Calculated properties

1. monoclinic Mo1 Ta7 (space group C2/m, #12), Hf on the Ta site (next to 8 Ta), 1 out of 28: LDA (remark: doubtful: it includes the strain energy of another functional's geometry) substitution energy 0.37 eV
2. rhombohedral As1 Au3 Mg4 (space group R-3m, #166): r2SCAN resistivity times mean free path along worst axis 13.0 ×10⁻¹⁶ Ω m²
3. tetragonal Ba1 O4 Rh1 Sr1 (space group I4mm, #107): r2SCAN magnetisation 0.12 T, spin polarisation at Fermi level -92 %
4. tetragonal Ce2 Mn1 Ra1 S5 (space group I4/mcm, #140): r2SCAN mean Bader basin volume (Ra) 29.5 Å³, mean Bader basin volume (Ce) 19.8 Å³, mean Bader basin volume (Mn) 13.1 Å³, mean Bader basin volume (S) 27.8 Å³
5. tetragonal Al5 Fe3 (space group P4/mmm, #123): PBEsol calculated band gap 0.00 eV
6. tetragonal Ag3 Hf1 Pd2 (space group P4/mmm, #123): r2SCAN density 11.79 g/cm³, cohesive energy 4.21 eV/atom, states at Fermi level 0.323 per eV per atom
7. Sr3Sn13 (space group Amm2): r2SCAN states at the Fermi level per eV per atom of its element (Sr 4d) 0.32, states at the Fermi level per eV per atom of its element (Sn 5s) 0.069, states at the Fermi level per eV per atom of its element (Sn 5p) 0.38
8. PtSnSe4 (space group C2/m): r2SCAN with spin–orbit coupling (remark: The undoped crystal's own electrons and holes change the coefficient by 10 μV/K or more up to 10¹⁹ per cm³ at 900 K, and the second set's often at heavier doping and lower temperature too. Those values hang on the gap, and on giving electrons and holes the same relaxation time. r2SCAN usually makes a gap too narrow. HSE06 gives these bands a gap of 0.99 eV) undoped Seebeck coefficient (best conducting, 600 K) 362 μV/K, undoped Seebeck coefficient (best conducting, 900 K) 253 μV/K, undoped Seebeck coefficient (second, 600 K) -393 μV/K, undoped Seebeck coefficient (second, 900 K) -216 μV/K, undoped Seebeck coefficient (third, 600 K) 21 μV/K, undoped Seebeck coefficient (third, 900 K) 34 μV/K
9. trigonal ordered Hg0.2Zn0.8Te (space group P3m1, #156): PBEsol lowest optical phonon at the zone centre (negative if imaginary) 14.22 cm⁻¹
10. YMg5In6 (space group Immm): r2SCAN unscreened plasma energy of free electrons 6.04 eV, least unscreened plasma energy over polarisations 5.74 eV, lowest plasmon 11.78 eV, plasmonic quality −ε1/ε2 at 633 nm 0.79, sunlight absorbed by an opaque piece 23 %, daylight through a 10 nm film 17 %
11. trigonal Ir1 K3 O5 (space group P3_121, #152): r2SCAN shifted to the HSE06 gap calculated onset above band gap 0.09 eV, onset of direct absorption at 10 per μm 2.41 eV, direct absorption at 589 nm 0.00 per μm, efficiency of an ideal solar cell 0.5 μm thick by direct absorption 11.5 %
12. Mn3AuN (space group P-4m2): r2SCAN reflectance at 589 nm 46.54 %, refractive index at 589 nm 2.628, refractive index at 193 nm 1.685, extinction coefficient at 193 nm 1.849
13. rhombohedral Co3 Pd1 Si4 (space group R3, #146): r2SCAN+rVV10 (remark: doubtful: it includes the strain energy of another functional's geometry) formation energy -0.41 eV per atom
14. InGa2AlP3Sb (space group Cm): GFN1-xTB (tight binding) shear modulus (Hill average) 28.10 GPa, Young's modulus (Hill average) 73.92 GPa, highest zone-centre vibration of the computed cell 389.6 cm⁻¹, Poisson's ratio (Hill average) 0.315, Vickers hardness (empirical estimate) 4.243 GPa, longitudinal speed of sound in a polycrystal 4.912 km/s
15. tetragonal Sb10 Sr11 (space group I4/mmm, #139): r2SCAN+rVV10 hydrostatic bulk modulus 37.4 GPa
16. tetragonal Cs1 Hg1 Li1 Te2 (space group I-4m2, #119), Mg on the Li site: r2SCAN+rVV10 with HSE06 band edges transition level above valence band (+1/0) 1.49 eV, transition level below conduction band (+1/0) 0.01 eV
17. tetragonal Rh3 V2 (space group I4/mmm, #139), at the lattice parameters of V2Pd3: PBEsol density of states within about 0.2 eV of the Fermi level 1.323 states/eV per atom
18. hexagonal Ba3 Nb6 O26 Si4 (space group P-62m, #189): r2SCAN refractive indices for light polarised (across c) 1.987, refractive indices for light polarised (along c) 2.186
19. cubic Mg2 Y1 (space group Fd-3m, #227): r2SCAN absorption of a small sphere in water (400 to 700 nm) 23 μm²/μm³, absorption of a small sphere in water (700 to 1350 nm) 6.5 μm²/μm³
20. tetragonal Bi2 Mg1 Rb2 Yb1 (space group P-4m2, #115): r2SCAN+rVV10 field gradient Vzz (Rb) -1.01 ×10²¹ V/m², field gradient's asymmetry (Rb) 0.37, quadrupole coupling size (Rb) 3.25 MHz, highest NQR line (Rb) 1.66 MHz, field gradient Vzz (Mg) 0.75 ×10²¹ V/m², field gradient's asymmetry (Mg) 0.00
21. triclinic C14H17N3O3 (space group P-1, #2): r2SCAN+rVV10 nearest neighbours (H–O) 0.98 Å, nearest neighbours (C–H) 1.08 Å, nearest neighbours (O–N) 1.23 Å, nearest neighbours (C–N) 1.29 Å, nearest neighbours (N–N) 1.37 Å, nearest neighbours (C–C) 1.38 Å
22. monoclinic Br4 O1 Pa1 Rb1 (space group C2/m, #12): r2SCAN+rVV10 energy above hull 0.0 meV/atom, cohesive energy 4.58 eV/atom, density 4.98 g/cm³, formation energy with spin-orbit coupling -2.236 eV/atom
23. (011)-oriented monoclinic F1 Fe1 O3 Te1 surface (space group P2_1/c, #14), F-terminated, with F and TeO beneath, from the bulk band edges: r2SCAN+U surface ionization energy 8.11 eV
24. TiRuSn (space group Pnma): r2SCAN plasma frequency 3.10 eV, rms Fermi velocity 3.83 ×10⁵ m/s, resistivity times mean free path 20.4 ×10⁻¹⁶ Ω m², lowest plasma frequency 2.47 eV, highest plasma frequency 3.85 eV, resistivity times mean free path along best axis 13.4 ×10⁻¹⁶ Ω m²
25. tetragonal O4 Pt1 V1 (space group I4_1md, #109), evaluated at temperature T = 600 K: r2SCAN frequency below which heat is carried (50%) 79 cm-1, frequency below which heat is carried (90%) 178 cm-1
26. rock-salt ZrN (space group Fm-3m): B3LYP elastic constant C33 524 GPa, elastic constant C44 124 GPa, elastic constant C66 124 GPa; vs measured: C44 = 138 GPa (rock salt)
27. (102)-oriented orthorhombic Hf1 Si1 W1 surface (space group Pnma, #62): r2SCAN surface energy 2.82 J/m²
28. orthorhombic Ag5 Au1 Ga2 (space group Immm, #71): r2SCAN permittivity at 633 nm (ε1) -17, permittivity at 633 nm (ε2) 16
29. NaAlNb(PO4)3 (space group R3c): r2SCAN electron density of states mass 6.2 m_e, effective density of conduction states at 300 K 3.9e+20 per cm³, distance to the next conduction band 0.05 eV, hole mass 2.1 m_e, hole density of states mass 2.3 m_e, effective density of valence states at 300 K 8.6e+19 per cm³
30. monoclinic Mg1 O5 Si1 Ti1 (space group Cc, #9): r2SCAN refractive indices for light polarised (along b) 1.901, refractive indices for light polarised (at θ = 71° from z and φ = 0° from x) 1.933, refractive indices for light polarised (at θ = 19° from z and φ = 180° from x) 2.083
31. Ni3Sn4(100)/WO3(001) interface: r2SCAN+rVV10 shortest distance across 1.95 Å, interface dipole -1.98 eV
32. CrNi14Zn (space group P4/mmm): r2SCAN quadrupole coupling size (Zn) 0.330 MHz, highest NQR line (Zn) 0.099 MHz